Calculated properties

HgBi2P2 (space group No. 12); HSE06; calculated band gap 0.00 eV
AgI3 (space group No. 166); HSE06; calculated band gap 0.74 eV
Cs3AuGe4 (space group Pmmn); r2SCAN+rVV10; calculated band gap 1.05 eV
SrZrN2 (space group P63/mmc); HSE06; calculated band gap 1.41 eV